Calculations on Mn<sub>2</sub>Ti<sub>2</sub>O<sub>5</sub>Br<sub>2</sub> (I4/mmm, No. 139) with r2SCAN+U+rVV10 yield an energy above hull of 102 meV/atom and a density of 4.23 g/cm³. With r2SCAN+rVV10, we obtain for RbAgUTe<sub>3</sub> (Cmcm, No. 63) an energy above hull of 0.0 meV/atom, a cohesive energy of 3.87 eV/atom, a density of 6.65 g/cm³ and a formation energy with spin-orbit coupling of -0.951 eV/atom. Calculations on SrMn<sub>3</sub>(BO<sub>3</sub>)<sub>4</sub> (C2, No. 5) with r2SCAN+U yield an energy above hull of 62 meV/atom and a density of 4.04 g/cm³. Calculations on Tl3PrNd2Se6 (C2/m) with r2SCAN+rVV10 (remark: 4f levels left out) yield an energy above hull of 0.0 meV/atom, a density of 6.87 g/cm³ and a formation energy with spin-orbit coupling of -1.548 eV/atom.